Calculated properties

AuAg4Sr (No. 187) by r2SCAN meta-GGA → conventional cell volume 129.1 Å³, number of formula units Z 1
CsCl-type RuAl by r2SCAN meta-GGA → volume of the conventional unit cell (2 atoms) 26.75 Å³
K2NaRhF6 (Fm-3m) by PET-OMat-S+D3(BJ) (machine-learned potential) → unit cell volume 593.9 Å³, number of formula units Z 4, volume per atom 14.85 Å³
TiV3C4 (No. 65) by HSE06 hybrid DFT → unit-cell volume 143.3 Å³, number of atoms in the cell 16
Ni2AuTe3 (P-3m1) by r2SCAN meta-GGA → unit cell volume (Z = 2) 257.5 Å³
B11 ZrAg (P4/nmm) by DFT-LDA → unit-cell volume (Z = 2) 75.60 Å³
Na2KBN2 (No. 139) by r2SCAN meta-GGA → cell volume (12 atoms) 181.8 Å³
AlInS3 (No. 36) by r2SCAN+rVV10 → unit cell volume (Z = 4) 445.2 Å³
KScSeTe (R3m) by DFT (PBEsol) → unit cell volume (hexagonal axes, 12 atoms) 337.7 Å³, volume per atom 28.14 Å³
ZrGe (No. 63) by r2SCAN meta-GGA → volume of the unit cell (Z = 8) 317.6 Å³, volume per atom 19.85 Å³
CsCaC2O6 (No. 15) by r2SCAN meta-GGA → volume of the unit cell 633.2 Å³, number of formula units Z 4, volume per atom 15.83 Å³
LiNa2As (No. 194) by r2SCANh → volume of the conventional unit cell (Z = 2) 171.2 Å³
C6H2O2NBr3 (No. 15) by r2SCAN+D4 → unit cell volume 883.7 Å³, number of formula units Z 4
ZnSeF (No. 5) by DFT (PBEsol) → cell volume V (12 atoms) 250.6 Å³, volume per atom 20.88 Å³
Zr2AsP (No. 160) by r2SCAN meta-GGA → unit-cell volume (hexagonal axes) 233.6 Å³, number of formula units Z 3
theta-CuAl2 by EAM (force field) → cell volume (12 atoms) 176.6 Å³, volume per atom 14.72 Å³
SnZn6La2Ge2 (No. 38) by DFT (PBEsol) → conventional cell volume 429.1 Å³, number of formula units Z 2, volume per atom 19.51 Å³
IrCo3CuAl3 (P4mm) by DFT (PBEsol) → unit cell volume 97.20 Å³, number of atoms in the cell 8
Ru2Mn (No. 12) by r2SCAN meta-GGA → cell volume V 161.8 Å³, number of atoms in the cell 12
WSc6N8 (No. 225) by r2SCAN meta-GGA → cell volume V (60 atoms) 710.4 Å³
FeAuSe2 (No. 160) by DFT (PBE) → unit cell volume (hexagonal axes) 288.1 Å³, number of atoms in the cell 12, volume per atom 24.01 Å³
GeSi2C2Sn (No. 156) by DFT (PBEsol) → unit-cell volume (6 atoms) 92.21 Å³, volume per atom 15.37 Å³
LiNbO3-type MgSiO3 by r2SCAN meta-GGA → unit cell volume (hexagonal axes) 250.5 Å³, number of formula units Z 6
AuLaSe2 (No. 58) by r2SCAN meta-GGA → volume of the unit cell (8 atoms) 229.6 Å³
Hg6SSe4Te (No. 156) by Stillinger-Weber (force field) → unit cell volume 341.2 Å³, number of formula units Z 1
RbBePO4 (Pna21) by HSE06 hybrid DFT → conventional cell volume (28 atoms) 374.9 Å³
Cd5MnO4(OH)7F2 (P3m1) by r2SCAN+rVV10 → volume of the conventional unit cell 345.5 Å³, number of atoms in the cell 26, volume per atom 13.29 Å³
IrSeF (No. 156) by r2SCAN+rVV10 → volume of the conventional unit cell 49.54 Å³, number of formula units Z 1
Zr4Tl2AlN2 (R3m) by r2SCAN meta-GGA → cell volume (hexagonal axes, Z = 3) 489.8 Å³, volume per atom 18.14 Å³
Mg3Rb2Cs2Br4Cl6 (No. 64) by r2SCAN meta-GGA → unit cell volume (68 atoms) 2095 Å³
IrBaSrO4 (No. 107) by DFT (PBEsol) → volume of the unit cell 202.4 Å³, number of atoms in the cell 14
LiAsTeO6 (P-31c) by r2SCAN meta-GGA → unit cell volume (18 atoms) 200.9 Å³